Crystal; Symmetry; Functional; Remark; Result
ordered Sn0.125Ge0.25Si0.625; Amm2, No. 38; PET-OMat-S (machine-learned potential); -; "unit-cell volume 366.1 Å³; number of atoms in the cell 16"
Ba2In3Sn; Pmm2, No. 25; DFT (r2SCAN); -; unit-cell volume (Z = 1) 215.1 Å³
NbMoInB2; Cmcm, No. 63; r2SCAN+rVV10; -; unit-cell volume (60 atoms) 826.8 Å³
FeNi2Si2; P-3m1, No. 164; DFT (r2SCAN); -; unit-cell volume (5 atoms) 60.35 Å³
V11Mn; Immm; hybrid DFT (HSE06); doubtful: it relaxed to a cell whose proportions differ from the given one's by over 8%; "unit-cell volume 307.0 Å³; number of atoms in the cell 24"
CoNi2InSb; P3m1, No. 156; r2SCAN+rVV10; -; "unit-cell volume 75.79 Å³; number of formula units Z 1; volume per atom 15.16 Å³"
C10H8BCl2N2; P-1, No. 2; r2SCAN+D3(BJ); -; "unit-cell volume (Z = 2) 499.6 Å³; volume per atom 10.86 Å³"
Na2BaO(O2); P63mc, No. 186; DFT (r2SCAN); -; "unit-cell volume 187.6 Å³; number of atoms in the cell 12"
Gd3Rb2TlS6; C2/m, No. 12; hybrid DFT (HSE06); -; "unit-cell volume 665.6 Å³; number of formula units Z 2"
ordered Hf0.5Zr0.5Zn; P4/mmm, No. 123; HISS; -; unit-cell volume (4 atoms) 72.52 Å³
1T-tantalum diselenide; -; vdW-DF-cx; -; "unit-cell volume 63.75 Å³; number of atoms in the cell 3; volume per atom 21.25 Å³"
V4GaPb; P4/mmm, No. 123; DFT (r2SCAN); -; unit-cell volume (6 atoms) 91.04 Å³
Lu5Cr3O12; Pmc21, No. 26; r2SCAN+U; -; "unit-cell volume 901.6 Å³; number of formula units Z 4"
Mo15S19; P63/m, No. 176; DFT (r2SCAN); -; "unit-cell volume 1416 Å³; number of formula units Z 2"
bytízite (Cu3SbSe3); -; vdW-DF3-opt2; -; "unit-cell volume 574.3 Å³; number of formula units Z 4; volume per atom 20.51 Å³"
SnSTe; P63mc; PBE+D3(BJ); -; "unit-cell volume 154.3 Å³; number of formula units Z 2"